Simulation summary

| Crystal | Symmetry | Functional | Result |
|---|---|---|---|
| double perovskite LiSr2ReO6 | Fm-3m | r2SCAN | electron density of states mass 2.6 m_e; effective density of conduction states at 300 K 1.1e+20 per cm³; distance to the next conduction band 0.86 eV; hole mass 2.2 m_e; hole density of states mass 6.2 m_e; effective density of valence states at 300 K 3.9e+20 per cm³ |
| Na2ZnCoF6 | #14 | r2SCAN+U | electron density of states mass 42 m_e; effective density of conduction states at 300 K 6.8e+21 per cm³; distance to the next conduction band of its spin 0.00 eV; hole mass 26 m_e; hole density of states mass 12 m_e; effective density of valence states at 300 K 1.1e+21 per cm³ |
| calcium selenate | #141 | r2SCAN | electron density of states mass 0.55 m_e; effective density of conduction states at 300 K 1e+19 per cm³; distance to the next conduction band 1.54 eV; hole mass 4.0 m_e; hole density of states mass 5.6 m_e; effective density of valence states at 300 K 3.4e+20 per cm³ |
| La3Ta2O2N5 | #139 | r2SCAN | electron density of states mass 0.61 m_e; effective density of conduction states at 300 K 1.2e+19 per cm³; distance to the next conduction band 0.15 eV; hole mass 0.99 m_e; hole density of states mass 2.8 m_e; effective density of valence states at 300 K 1.2e+20 per cm³ |
| PbCd2CoF8 | #10 | r2SCAN+U | electron density of states mass 2.0 m_e; effective density of conduction states at 300 K 7e+19 per cm³; distance to the next conduction band of its spin 0.51 eV; hole mass 3.4 m_e; hole density of states mass 3.3 m_e; effective density of valence states at 300 K 1.5e+20 per cm³ |
| Ac2CdN2Br2 | #12 | r2SCAN+rVV10 | electron density of states mass 0.39 m_e; effective density of conduction states at 300 K 6.1e+18 per cm³; distance to the next conduction band 0.73 eV; hole mass 2.3 m_e; hole density of states mass 8.2 m_e; effective density of valence states at 300 K 5.9e+20 per cm³ |
| dicalcium ferrite | #69 | r2SCAN+U | electron density of states mass 3.4 m_e; effective density of conduction states at 300 K 1.6e+20 per cm³; distance to the next conduction band of its spin 0.00 eV; hole mass 0.77 m_e; hole density of states mass 2.9 m_e; effective density of valence states at 300 K 1.3e+20 per cm³ |
| aluminum vanadate | #82 | r2SCAN | electron density of states mass 8.1 m_e; effective density of conduction states at 300 K 5.8e+20 per cm³; distance to the next conduction band 0.23 eV; hole mass 2.5 m_e; hole density of states mass 10 m_e; effective density of valence states at 300 K 8.1e+20 per cm³ |
| K6Te2Se | #71 | r2SCAN+rVV10 | electron density of states mass 0.32 m_e; effective density of conduction states at 300 K 4.5e+18 per cm³; distance to the next conduction band 0.99 eV; hole mass 15 m_e; hole density of states mass 22 m_e; effective density of valence states at 300 K 2.6e+21 per cm³ |
| Na2YWO4(PO4) | #73 | r2SCAN | electron density of states mass 4.4 m_e; effective density of conduction states at 300 K 2.3e+20 per cm³; distance to the next conduction band 0.00 eV; hole mass 14 m_e; hole density of states mass 14 m_e; effective density of valence states at 300 K 1.3e+21 per cm³ |
| Rb4Sm3PuS8 | R-3m | r2SCAN+rVV10 | electron density of states mass 8.7 m_e; effective density of conduction states at 300 K 6.5e+20 per cm³; distance to the next conduction band of its spin 0.03 eV; distance to the conduction bottom of the other spin 0.34 eV; hole density of states mass 12 m_e; effective density of valence states at 300 K 1.1e+21 per cm³ |
| C12H10BiCl3N2 | #2 | r2SCAN+rVV10 | electron density of states mass 3.6 m_e; effective density of conduction states at 300 K 1.7e+20 per cm³; distance to the next conduction band 0.15 eV; hole mass 5.9 m_e; hole density of states mass 5.4 m_e; effective density of valence states at 300 K 3.1e+20 per cm³ |
| NpBr2F | #160 | r2SCAN+rVV10 | electron density of states mass 27 m_e; effective density of conduction states at 300 K 3.6e+21 per cm³; distance to the next conduction band of its spin 0.03 eV; distance to the conduction bottom of the other spin 0.74 eV; hole mass 26 m_e; hole density of states mass 10 m_e |
| TlCuPtCl6 | #149 | r2SCAN+rVV10 | electron density of states mass 2.0 m_e; effective density of conduction states at 300 K 6.9e+19 per cm³; distance to the next conduction band 0.42 eV; hole mass 5.1 m_e; hole density of states mass 6.1 m_e; effective density of valence states at 300 K 3.8e+20 per cm³ |
| NaThON | #166 | r2SCAN | electron density of states mass 0.51 m_e; effective density of conduction states at 300 K 9.2e+18 per cm³; distance to the next conduction band 1.21 eV; hole mass 1.2 m_e; hole density of states mass 3.8 m_e; effective density of valence states at 300 K 1.9e+20 per cm³ |
| CeZn3As3 | #40 | r2SCAN | electron density of states mass 1.0 m_e; effective density of conduction states at 300 K 2.7e+19 per cm³; distance to the next conduction band of its spin 0.00 eV; hole mass 38 m_e; hole density of states mass 15 m_e; effective density of valence states at 300 K 1.5e+21 per cm³ |